## tetragonal Zr2MnRh [P4/mmm, #123]
DFT (r2SCAN) results
nearest-neighbour Zr–Mn distance: 2.85 Å
nearest-neighbour Zr–Rh distance: 2.85 Å

## tetragonal Pd8Li [I4/mmm, #139]
GFN1-xTB (tight binding) results
volume: 15.4 Å³/atom

## tetragonal Rh2VSi [I4/mmm, #139]
DFT (r2SCAN) results
largest spin magnetic moment in an atom-centered sphere: 1.14 μ_B

## chalcopyrite ZnGeP2
HSE06 + SOC results
equilibrium electron-hole pair density of the undoped crystal at 900 K: 7.6e+14 cm⁻³